Simulation summary

Compound	Space group	Method	Remark	Net moment per formula unit [μB]
orthorhombic Ti2ScNaO6	Pmn2_1	HSE06	-	0.00
SrZnPdF6	P312	r2SCAN	-	2.00
rhombohedral SnMn2MgO6	R3	r2SCAN+U	-	8.0
CsCl-type RhMg	Pm-3m	PBEsol	-	0.00
triclinic AlBeZn3AsS4	P1	r2SCAN	-	0.00
Ca3Mn2O6	R-3c	r2SCAN	another spin order may be lower	2.00
monoclinic GaLiSiSe4	Pc	HSEsol	-	0.00
K3Zn7TlSn6Sb10	R3c	HSE06	-	0.00
In2VAsSe6	P21/m	r2SCAN+rVV10	the magnetic order is undecided	1.95
rhombohedral PbBaTe2	R-3m	r2SCAN+rVV10	-	0.00
monoclinic MnTiS4	P2/m	r2SCAN+rVV10	other calculations of this phase find no net moment	3.01
triclinic Zn16Sn8Si8BiP31	P1	r2SCANh	-	0.00
MgSb4Te7	P-3m1	HSE06+D3	-	0.00
tetragonal SiS2	I-42d	r2SCAN	-	0.00
CsSc2Zr2N5	R-3m	r2SCAN	-	0.00
olivine FeLiAsO4	Pnma	r2SCAN+U	-	0.00